Within r2SCAN, CuCs3F5 in C2/c is found to have a maximum atomic magnetic moment μ_max of 0.70 μB, a magnetisation μ0M of 0.00 T and an energy advantage of parallel spin alignment over the best alternative arrangement of -31 meV per magnetic atom.
ScYS2 in P-6m2 was studied in r2SCAN, where its volume equals 20 Å³ per atom.
R8 Si in R-3 was studied in HSE06, where its calculated Eg^dir equals 1.21 eV. In experiments on Si (phase not stated), the smallest direct gap is 3.4 eV (4.2 K, at the Γ point).
Within r2SCAN+rVV10, PdRb2I2Br4 in I4/mmm is found to have a formation energy per atom of -1.1 eV/atom.